AgPbVO4 (P-1)
functional: r²SCAN
net moment: 0.00 μB/formula unit

BaCeO3 (Cmcm)
functional: r²SCAN
net magnetic moment: 0.00 μB/formula unit